At the r2SCAN level, BaLaBS4 (space group P21/m) shows a main component V_zz of the EFG tensor at Ba of 6.83 ×10²¹ V/m², a quadrupole asymmetry parameter for barium of 0.16, a Ba quadrupolar coupling magnitude of 39.0 MHz, a highest Ba NQR frequency of 19.6 MHz, a main component V_zz of the EFG tensor at La of -9.70 ×10²¹ V/m² and a quadrupole asymmetry parameter for lanthanum of 0.58.
According to r2SCAN, ThRu4B4 (space group I41/acd) has a main component V_zz of the EFG tensor at Th of -8.73 ×10²¹ V/m², a quadrupole asymmetry parameter for thorium of 0.54, a Th quadrupolar coupling magnitude of 657 MHz, a highest Th NQR frequency of 187 MHz, a main component V_zz of the EFG tensor at Ru of 5.08 ×10²¹ V/m² and a quadrupole asymmetry parameter for ruthenium of 0.80.
According to r2SCAN, trigonal MgZnPbAs2 (space group P3m1, No. 156) has a main component V_zz of the EFG tensor at Mg of 0.088 ×10²¹ V/m², a quadrupole asymmetry parameter for magnesium of 0.00, a Mg quadrupolar coupling magnitude of 0.424 MHz, a highest Mg NQR frequency of 0.127 MHz, a main component V_zz of the EFG tensor at Zn of 2.53 ×10²¹ V/m² and a quadrupole asymmetry parameter for zinc of 0.00.
According to r2SCAN, tetragonal Hf2MoCo (space group P4/mmm, No. 123) has a main component V_zz of the EFG tensor at Hf of 7.53 ×10²¹ V/m², a quadrupole asymmetry parameter for hafnium of 0.00, a Hf quadrupolar coupling magnitude of 614 MHz, a highest Hf NQR frequency of 132 MHz, a main component V_zz of the EFG tensor at Mo of -5.78 ×10²¹ V/m² and a quadrupole asymmetry parameter for molybdenum of 0.00.
At the r2SCAN+rVV10 level, orthorhombic AuTe2Cl (space group Cmcm, No. 63) shows a main component V_zz of the EFG tensor at Te of 35.4 ×10²¹ V/m², a quadrupole asymmetry parameter for tellurium of 0.09, a main component V_zz of the EFG tensor at Cl of -5.04 ×10²¹ V/m², a quadrupole asymmetry parameter for chlorine of 0.40, a Cl quadrupolar coupling magnitude of 9.96 MHz and a highest Cl NQR frequency of 5.11 MHz.
According to r2SCAN, tetragonal SrPaO2N (space group I4/mcm, No. 140) has a main component V_zz of the EFG tensor at O of -0.58 ×10²¹ V/m², a quadrupole asymmetry parameter for oxygen of 0.39, an O quadrupolar coupling magnitude of 0.357 MHz, a highest O NQR frequency of 0.104 MHz, a main component V_zz of the EFG tensor at N of -3.08 ×10²¹ V/m² and a quadrupole asymmetry parameter for nitrogen of 0.00.
At the r2SCAN level, monoclinic Ba6Au3Ge (space group P21/m, No. 11) shows a main component V_zz of the EFG tensor at Ge of -4.55 ×10²¹ V/m², a quadrupole asymmetry parameter for germanium of 0.91, a Ge quadrupolar coupling magnitude of 21.6 MHz and a highest Ge NQR frequency of 3.35 MHz.
At the r2SCAN+rVV10 level, orthorhombic BaSr2MgSe4 (space group Cmcm, No. 63) shows a main component V_zz of the EFG tensor at Ba of -3.48 ×10²¹ V/m², a quadrupole asymmetry parameter for barium of 0.57, a Ba quadrupolar coupling magnitude of 19.9 MHz, a highest Ba NQR frequency of 10.4 MHz, a main component V_zz of the EFG tensor at Sr of 2.51 ×10²¹ V/m² and a quadrupole asymmetry parameter for strontium of 0.13.
According to r2SCAN, monoclinic Ca3USc2As6 (space group C2/m, No. 12) has a main component V_zz of the EFG tensor at Sc of 0.29 ×10²¹ V/m², a quadrupole asymmetry parameter for scandium of 0.01, a Sc quadrupolar coupling magnitude of 1.52 MHz and a highest Sc NQR frequency of 0.325 MHz.
According to r2SCAN+rVV10, trigonal GaSiSe3 (space group P-31m, No. 162) has a main component V_zz of the EFG tensor at Ga of -0.62 ×10²¹ V/m², a quadrupole asymmetry parameter for gallium of 0.00, a Ga quadrupolar coupling magnitude of 2.54 MHz, a highest Ga NQR frequency of 1.27 MHz, a main component V_zz of the EFG tensor at Si of -3.59 ×10²¹ V/m² and a quadrupole asymmetry parameter for silicon of 0.00.
At the r2SCAN level, tetragonal RaAgO2 (space group P4/mmm, No. 123) shows a main component V_zz of the EFG tensor at Ag of 11.8 ×10²¹ V/m², a quadrupole asymmetry parameter for silver of 0.00, a main component V_zz of the EFG tensor at Ra of -28.1 ×10²¹ V/m², a quadrupole asymmetry parameter for radium of 0.00, a main component V_zz of the EFG tensor at O of 17.3 ×10²¹ V/m² and a quadrupole asymmetry parameter for oxygen of 0.21.
At the r2SCAN level, orthorhombic Au8In2Ga (space group Immm, No. 71) shows a main component V_zz of the EFG tensor at In of -9.11 ×10²¹ V/m², a quadrupole asymmetry parameter for indium of 0.08, an In quadrupolar coupling magnitude of 170 MHz, a highest In NQR frequency of 28.3 MHz, a main component V_zz of the EFG tensor at Ga of 8.02 ×10²¹ V/m² and a quadrupole asymmetry parameter for gallium of 0.60.
According to r2SCAN, monoclinic Mg13Mn (space group C2/m, No. 12) has a main component V_zz of the EFG tensor at Mn of 1.13 ×10²¹ V/m², a quadrupole asymmetry parameter for manganese of 0.91, a Mn quadrupolar coupling magnitude of 9.05 MHz and a highest Mn NQR frequency of 2.43 MHz.
According to r2SCAN, tetragonal PtCuAu (space group I4mm, No. 107) has a main component V_zz of the EFG tensor at Cu of -0.54 ×10²¹ V/m², a quadrupole asymmetry parameter for copper of 0.00, a Cu quadrupolar coupling magnitude of 2.87 MHz and a highest Cu NQR frequency of 1.43 MHz.
According to r2SCAN, double perovskite Ca2LuTaO6 has a main component V_zz of the EFG tensor at Ca of -2.57 ×10²¹ V/m², a quadrupole asymmetry parameter for calcium of 0.44, a Ca quadrupolar coupling magnitude of 2.53 MHz, a highest Ca NQR frequency of 0.532 MHz, a main component V_zz of the EFG tensor at Lu of 5.60 ×10²¹ V/m² and a quadrupole asymmetry parameter for lutetium of 0.69.
At the r2SCAN level, SrAgAlF6 (space group P-31c) shows a main component V_zz of the EFG tensor at Al of 0.44 ×10²¹ V/m², a quadrupole asymmetry parameter for aluminum of 0.00, an Al quadrupolar coupling magnitude of 1.55 MHz, a highest Al NQR frequency of 0.465 MHz, a main component V_zz of the EFG tensor at F of 6.45 ×10²¹ V/m² and a quadrupole asymmetry parameter for fluorine of 0.48.
At the r2SCAN level, triclinic SrMo6Se4S4 (space group P1, No. 1) shows a main component V_zz of the EFG tensor at Sr of -5.91 ×10²¹ V/m², a quadrupole asymmetry parameter for strontium of 0.22, a Sr quadrupolar coupling magnitude of 43.6 MHz and a highest Sr NQR frequency of 7.24 MHz.
At the r2SCAN level, monoclinic Ca3CuIrO6 (space group C2/c, No. 15) shows a main component V_zz of the EFG tensor at Cu of -4.76 ×10²¹ V/m², a quadrupole asymmetry parameter for copper of 0.30, a Cu quadrupolar coupling magnitude of 25.3 MHz and a highest Cu NQR frequency of 12.9 MHz.
According to r2SCAN, SiO2 (space group R-3) has a main component V_zz of the EFG tensor at Si of -0.75 ×10²¹ V/m² and a quadrupole asymmetry parameter for silicon of 0.27.
According to r2SCAN+U, monoclinic CeAsO3 (space group P21/m, No. 11) has a main component V_zz of the EFG tensor at As of -26.7 ×10²¹ V/m², a quadrupole asymmetry parameter for arsenic of 0.10, an As quadrupolar coupling magnitude of 201 MHz and a highest As NQR frequency of 101 MHz.
According to r2SCAN, orthorhombic LaYPd2In4 (space group Amm2, No. 38) has a main component V_zz of the EFG tensor at La of 7.19 ×10²¹ V/m², a quadrupole asymmetry parameter for lanthanum of 0.11, a La quadrupolar coupling magnitude of 35.8 MHz, a highest La NQR frequency of 7.67 MHz, a main component V_zz of the EFG tensor at Y of 5.05 ×10²¹ V/m² and a quadrupole asymmetry parameter for yttrium of 0.88.
At the r2SCAN level, LaNi3B (space group Imma) shows a main component V_zz of the EFG tensor at La of 4.97 ×10²¹ V/m², a quadrupole asymmetry parameter for lanthanum of 0.73, a La quadrupolar coupling magnitude of 24.8 MHz, a highest La NQR frequency of 5.00 MHz, a main component V_zz of the EFG tensor at B of -0.66 ×10²¹ V/m² and a quadrupole asymmetry parameter for boron of 0.39.
According to r2SCAN+rVV10, monoclinic Rb3Ce2HfSe6 (space group C2/m, No. 12) has a main component V_zz of the EFG tensor at Hf of -3.50 ×10²¹ V/m², a quadrupole asymmetry parameter for hafnium of 0.21, a Hf quadrupolar coupling magnitude of 286 MHz and a highest Hf NQR frequency of 60.9 MHz.
At the r2SCAN level, Ni7InGe2 (space group I4/mmm) shows a main component V_zz of the EFG tensor at In of -2.30 ×10²¹ V/m², a quadrupole asymmetry parameter for indium of 0.00, an In quadrupolar coupling magnitude of 42.8 MHz, a highest In NQR frequency of 7.14 MHz, a main component V_zz of the EFG tensor at Ge of 0.98 ×10²¹ V/m² and a quadrupole asymmetry parameter for germanium of 0.00.